Computed values

Calculations on LuBiO4 (space group #14) with r²SCAN yield a volume of the conventional unit cell (Z = 4) of 313.7 Å³.

Calculations on CoMnO3(OH) (space group #4) with r²SCAN+rVV10 yield a cell volume V (14 atoms) of 108.4 Å³ and a volume per atom of 7.740 Å³.

With r²SCAN, we obtain for TlInS2 (space group R-3m) a cell volume (hexagonal axes, 12 atoms) of 291.0 Å³.

With PBEsol, we obtain for 4H-Cu (space group P63/mmc) a conventional cell volume of 45.11 Å³ and a number of atoms in the cell of 4.

Calculations on rock-salt HfN with PBE yield a unit cell volume of 92.08 Å³, a number of atoms in the cell of 8 and a volume per atom of 11.51 Å³.

Calculations on 1T-TiTe2 (space group P-3m1) with rev-vdW-DF2 yield a conventional cell volume (Z = 1) of 79.59 Å³.

With PET-OMAD-S (machine-learned potential), we obtain for Li4SrAs2 (space group R-3m) a cell volume (hexagonal axes) of 393.6 Å³, a number of formula units Z of 3 and a volume per atom of 18.74 Å³.

Calculations on Y2WO6 (space group #19) with r²SCAN yield a volume of the unit cell (Z = 8) of 933.8 Å³.